We ran r²SCAN on orthorhombic Ta₂Nb₃O₁₂ (No. 60) and found that its E_f is -2.86 eV atom⁻¹.
We ran r²SCAN on monoclinic SrAg₂F₆ (No. 11) and found that its magnetic moment per atom is 0.00 Bohr magnetons per atom.
We ran r²SCAN on Cu5Si (Cmmm) and found that its vibrational Helmholtz free energy at 50 K is 33 meV/atom, its vibrational Helmholtz free energy at 100 K is 30 meV/atom, its vibrational Helmholtz free energy at 200 K is 14 meV/atom, its vibrational Helmholtz free energy at 298 K is -14 meV/atom, its vibrational Helmholtz free energy at 600 K is -140 meV/atom and its vibrational Helmholtz free energy at 1000 K is -367 meV/atom.
We ran r²SCAN on tetragonal Ni₉AlAs₂ (No. 123) and found that its Ni-3d N(EF) per eV per Ni atom is 0.51, its Al-3p N(EF) per eV per Al atom is 0.086, its As-4s N(EF) per eV per As atom is 0.010 and its As-4p N(EF) per eV per As atom is 0.29.
When monoclinic Fe₄(PO₄)₃ (No. 15) is calculated with HSE06, the maximum absolute site-projected moment within Fe spheres is 3.79 μB.
When triclinic Na₂InBiIBr₅ (No. 1) is calculated with r²SCAN, the static dielectric constant is 16.6.
When scheelite-type barium tungsten oxide (No. 88) is calculated with r²SCAN, the energy above hull (E_hull) is 0.0 meV/atom, the cohesive energy Ec is 6.44 eV atom⁻¹, the density is 6.33 g/cm^3 and the heat of formation with spin-orbit effects included is -2.867 eV atom⁻¹. In experiments on BaWO4 (I41/a), the density is 6.4 g/cm³ (tetragonal) and the formation enthalpy is -407.7 kcal/mol (298 K).
When tetragonal Ta₂Se (No. 129) is calculated with r²SCAN+rVV10, the resistivity–mean free path product along the worst axis is 30.7 ×10⁻¹⁶ Ω m².
When monoclinic Cs₃AcPu₂Se₆ (No. 12) is calculated with r²SCAN+rVV10, the Pu 5f orbital occupancy per atom is 5.3, the occupied Pu 5f band center relative to the valence band maximum is -0.60 eV, the Se 4p orbital occupancy per atom is 4.8 and the occupied Se 4p band center relative to the valence band maximum is -2.15 eV.
We ran HSE06 on Ca_Hf-F_O in monoclinic hafnium dioxide and found that its metastable (0/1−) CTL above the VBM is 0.69 eV and its metastable (0/1−) CTL below the CBM is 5.00 eV.
We ran r²SCAN+rVV10 on rhombohedral tantalum(IV) telluride (No. 160) and found that its second-order elastic constant C11 is 119 GPa, its second-order elastic constant C12 is 34.2 GPa, its second-order elastic constant C13 is 9.3 GPa, its second-order elastic constant C33 is 38.4 GPa, its second-order elastic constant C44 is 14.2 GPa and its second-order elastic constant C14 is 3.3 GPa.
When trigonal Cs₂KAt₃ (No. 164) is calculated with PET-MAD-S 1.6 (machine-learned potential) (remark: doubtful: it relaxed to a cell whose proportions differ from the given one's by over 8%), the V/N is 58.7 A^3/atom.